Simulation summary

crystal & space group & theory & cell volume [Å³] & number of formula units Z & volume per atom [Å³] \\
\hline
Ni$_{4}$GeSi & Pmn2$_{1}$, No. 31 & PET-MAD-S 1.6 (machine-learned potential) & 133.0 & 2 & 11.09 \\